Crystal & Space group & Case & Method & Remark & Result & experiment \\
\hline
Ga5CrTi6 & Immm, orthorhombic & - & r²SCAN & - & volume 15.6 Å³ per atom & - \\
Co2MgSi(100) surface & P4/mmm, tetragonal & top layer MgSi, then 2 Co & r²SCAN & - & work function 3.41 eV & - \\
InScAg2O4 & P-3m1, trigonal & v_In & r²SCAN with HSE06 band edges & further charges may be stable & unpaired electrons (charge -2) 1; unpaired electrons (charge -3) 0.00 & - \\
BiZn4Mg & F-43m, cubic & - & r²SCAN & - & absorption of a small sphere in water (400 to 700 nm) 5.1 μm²/μm³; absorption of a small sphere in water (700 to 1350 nm) 1.2 μm²/μm³ & - \\
NbRhAuZn & P4mm & - & r²SCAN & - & electrons per atom (filled shells, Nb 4d) 4.2; band centre from the Fermi level (filled shells, Nb 4d) -2.36 eV; electrons per atom (filled shells, Rh 4d) 8.4; band centre from the Fermi level (filled shells, Rh 4d) -2.78 eV; electrons per atom (filled shells, Au 5d) 9.7; band centre from the Fermi level (filled shells, Au 5d) -5.25 eV & - \\
SnHfO4 & I-4m2, tetragonal & - & r²SCAN & - & mean longitudinal polar phonon 80 meV & - \\
orthorhombic InI(010) on top of cubic BaO(100) & - & - & r²SCAN+rVV10 & - & work of separation 0.482 J/m²; shortest distance across 2.18 Å; interface dipole 1.51 eV & - \\
InTl2Na3O6 & C2/m, monoclinic & - & r²SCAN & - & elastic constant (C11) 197 GPa; elastic constant (C12) 80.2 GPa; elastic constant (C13) 46.0 GPa; elastic constant (C22) 199 GPa; elastic constant (C23) 45.7 GPa; elastic constant (C33) 131 GPa & - \\
NiSiAsP2 & Cm, monoclinic & - & r²SCAN & - & band centre from the Fermi level (filled shells, As 4p) -4.62 eV; electrons per atom (filled shells, P 3p) 3.5; band centre from the Fermi level (filled shells, P 3p) -4.67 eV & - \\
Al2MgSe4 & R-3m, rhombohedral & ultrathin sheet, number of layers: 2 & MACE-MPA-0+D3(BJ) (machine-learned potential) & - & cleavage energy 0.30 J/m² & - \\
amorphous Zr–Al–O (18.2 at.% Zr, 18.2 at.% Al and 63.6 at.% O) & - & Si_Al, mean across sites & HSE06 & this method failed its lab check; a learned potential made the glass; the carrier often lies away from the defect & transition level above valence band (+1/0) 4.51 eV; transition level below conduction band (+1/0) 0.76 eV; transition level above valence band (0/-1) 4.70 eV; transition level below conduction band (0/-1) 0.58 eV; transition level above valence band (+1/-1) 4.60 eV; transition level below conduction band (+1/-1) 0.67 eV & - \\
gamma-CuI & - & - & PBEsol & - & formation energy -0.11 eV per atom & formation enthalpy -68 kJ/mol, or -0.352 eV/atom (zincblende) \\
In2Pd & I4/mcm, tetragonal & - & SevenNet-0 (machine-learned potential) & - & elastic constant C44 13.72 GPa; Poisson's ratio (Hill average) 0.413; longitudinal speed of sound in a polycrystal 3.353 km/s; transverse speed of sound in a polycrystal 1.288 km/s; elastic Debye temperature 156.2 K & - \\
Hf3MnN4 & I4/mmm, tetragonal & - & r²SCAN & - & electrons per atom (filled shells, Mn 3d) 5.3; band centre from the Fermi level (filled shells, Mn 3d) -3.22 eV; electrons per atom (filled shells, Hf 5d) 2.3; band centre from the Fermi level (filled shells, Hf 5d) -4.86 eV; electrons per atom (filled shells, N 2p) 4.2; band centre from the Fermi level (filled shells, N 2p) -5.39 eV & - \\
amorphous silicon aluminum yttrium oxynitride (Al/(Si+Al+Y) = 0.35, Y/(Si+Al+Y) = 0.13, N/(N+O) = 0.15) & - & - & r²SCAN+rVV10 & a learned potential made the glass & density 3.13 g/cm³ & - \\
SrBi2FeO6 & R3 & - & r²SCAN+U & - & log moment slope with log volume 0.05; hydrostatic bulk modulus 110 GPa & - \\
Al4GaFe5 & P4/mmm, tetragonal & spin-restricted & r²SCAN & - & density 6.59 g/cm³; cohesive energy 4.06 eV/atom; states at Fermi level 1.40 per eV per atom & - \\
chalcopyrite CdSnAs2 & I-42d & (101) surface, ending in half a plane of Cd over As and Cd & r²SCAN+rVV10 & - & work function 4.13 eV & - \\
Na4Sn3F10 & C2/c & - & r²SCAN & - & energy above hull 0.0 meV/atom; cohesive energy 4.05 eV/atom; density 3.62 g/cm³; formation energy with spin-orbit coupling -2.696 eV/atom & density 3.42 g/cm³ (single crystal, X-ray diffraction) \\
TiMoSi2C4 & P3m1 & at 12 GPa & HSE06 & - & volume 11.0 Å³ per atom & - \\
GaAl2PSb2 & Imm2 & - & PET-MAD-S 1.6 (machine-learned potential) & - & shear modulus (Hill average) 33.21 GPa; Young's modulus (Hill average) 83.50 GPa; Poisson's ratio (Hill average) 0.257; Vickers hardness (empirical estimate) 5.014 GPa; longitudinal speed of sound in a polycrystal 4.901 km/s; transverse speed of sound in a polycrystal 2.802 km/s & - \\
Ir(111)/MoSi2(001) (molybdenum disilicide type) interface & - & - & r²SCAN+rVV10 & this method failed its lab check & work of separation 4.96 J/m²; work of adhesion (at most twice the metal's surface energy) 4.96 J/m²; contact angle 45 degrees & - \\
Ru3HfB & Pm-3m, cubic & - & HSE06 & - & lowest optical phonon at the zone centre (negative if imaginary) 133.0 cm⁻¹ & - \\
Na5GeP3 & P21/c, monoclinic & - & r²SCAN & - & rms displacement at 298 K (P, a) 0.110 Å; rms displacement at 298 K (P, b) 0.112 Å; rms displacement at 298 K (P, c) 0.109 Å & - \\